DFT results

Q: What does r²SCAN give for BaMn$_3$O$_6$ [C2/m]?
A: The bulk modulus K is 140 GPa.